Calculated properties

1. RhSbSe (P213): HISS conventional cell volume (Z = 4) 234.8 Å³
2. Y2PdSn6 (Cmmm, orthorhombic): DFT (r2SCAN) conventional cell volume (Z = 2) 450.0 Å³
3. Ba6InAu (I4/mmm, tetragonal): PET-MAD-S 1.6 (machine-learned potential) conventional cell volume (Z = 2) 790.9 Å³
4. SrAg2Si2 (I4/mmm, tetragonal): DFT-LDA conventional cell volume 190.0 Å³, number of formula units Z 2
5. CsLiCdF4 (P2_1/m, monoclinic): DFT (r2SCAN) conventional cell volume (Z = 2) 229.5 Å³
6. Hg3GeO2F6 (P-3m1, trigonal): r²SCAN+rVV10 conventional cell volume 191.8 Å³, number of atoms in the cell 12, volume per atom 15.98 Å³
7. Ga2SSe2 (Imm2): DFT (r2SCAN) conventional cell volume (10 atoms) 242.6 Å³, volume per atom 24.26 Å³
8. Ca7AgZn8O16 (Pm): r²SCANh conventional cell volume 381.4 Å³, number of formula units Z 1
9. CaCd2P2 (P-3m1, trigonal): PET-MAD-S 1.6 (machine-learned potential) conventional cell volume (5 atoms) 112.2 Å³
10. Pt2CuAs (Fm-3m, cubic): HISS+SOC conventional cell volume 231.5 Å³, number of formula units Z 4
11. W3MoO12 (I4mm, tetragonal): WC conventional cell volume 445.5 Å³, number of atoms in the cell 32
12. Zn2Mo3O8 (P6_3mc, hexagonal): BEEF-vdW conventional cell volume (26 atoms) 297.7 Å³, volume per atom 11.45 Å³